FeHF4 (space group Imma); r2SCAN+U; total magnetic moment per formula unit 0.00 μB
Cs2BiReO6 (space group C2/c, No. 15); DFT (r2SCAN); total spin moment 0.00 μB/formula unit
SrMgCo2Si2 (space group P-3m1, No. 164); HSEsol (remark: another spin order may be lower); magnetic moment 3.24 μB/formula unit
CsPd2As2 (space group C2/m); DFT (r2SCAN); total magnetic moment 0.00 μB/formula unit
Cs2Cu2Te7Se (space group P2_1, No. 4); r2SCAN+rVV10; net magnetic moment 0.00 μB per formula unit
SiB4O8 (space group P4_322, No. 95); DFT (r2SCAN); total spin moment per formula unit 0.00 μB
FeTe2O5Br (space group P2_1/c, No. 14); r2SCANh; total spin moment 0.00 μB per formula unit
Rb2MnI6 (space group Fm-3m, No. 225); optB86b-vdW (remark: other calculations of this phase find no net moment); total magnetic moment 3.10 μB per formula unit
PaZrI4 (space group Cm, No. 8); r2SCAN+rVV10; net moment per formula unit 0.00 μB
Pb2BiTe4 (space group R-3m, No. 166); r2SCAN+rVV10; magnetic moment per formula unit 0.00 μB
InAl3S6 (space group R3); hybrid DFT (HSE06); total spin moment 0.00 μB/formula unit
Fe4BeSi4 (space group I4mm, No. 107); DFT (r2SCAN) (remark: the magnetic order is undecided); net moment 0.00 μB per formula unit
Lu2MnO3(CN2) (space group P-6m2); r2SCAN+rVV10; total spin moment 0.00 μB/formula unit
La4IrO7 (space group C2/m); DFT (r2SCAN); net moment 0.33 μB/formula unit
Sc3O4Br (space group P2_1/m, No. 11); DFT (r2SCAN); net magnetic moment 0.00 μB/formula unit
Tl3BiBr6 (space group P4_2/m, No. 84); r2SCAN+rVV10; net magnetic moment per formula unit 0.00 μB
ZrTi3Se6 (space group R-3, No. 148); DFT (r2SCAN); magnetic moment 0.00 μB/formula unit
Nd2Mg7 (space group R-3m, No. 166); r2SCAN+rVV10 (remark: 4f moments left out); magnetic moment per formula unit 0.00 μB
Ni2SiO5 (space group C2/m); r2SCAN+U; net moment 0.50 μB/formula unit
MgZnSi2P4 (space group I-4, No. 82); r2SCAN+rVV10; net moment 0.00 μB/formula unit
Nb2WTe4Se2 (space group R3m, No. 160); r2SCAN+rVV10; total spin moment 0.01 μB per formula unit
Bi2SnSe4 (space group R-3m); HSE06+D3; net moment per formula unit 0.00 μB
Ta2FeNi9 (space group P4/mmm, No. 123); DFT (r2SCAN); net moment 4.67 μB per formula unit
Pb2F7 (space group I4/m, No. 87); r2SCAN+rVV10; net moment per formula unit 0.00 μB
Nb2MoO8 (space group P1, No. 1); DFT (r2SCAN); magnetic moment per formula unit 0.00 μB
Fe4Pt (space group I4/m, No. 87); DFT (r2SCAN); net moment per formula unit 11.9 μB
Hf2TiN2 (space group C2/m, No. 12); DFT (r2SCAN); total spin moment 0.00 μB/formula unit
Li2NiGaF7 (space group Ima2, No. 46); DFT (r2SCAN); net magnetic moment 0.00 μB per formula unit
SrSn2As2 (space group R-3m, No. 166); DFT (PBE); magnetic moment 0.00 μB per formula unit
Y2PdGa (space group Pmma, No. 51); DFT (r2SCAN) (remark: the magnetic order is undecided); net magnetic moment 0.23 μB per formula unit
Li2PdAl (space group F-43m, No. 216); DFT (r2SCAN); magnetic moment 0.00 μB/formula unit
AsTeSe (space group C2/m, No. 12); r2SCAN+rVV10; total magnetic moment 0.00 μB/formula unit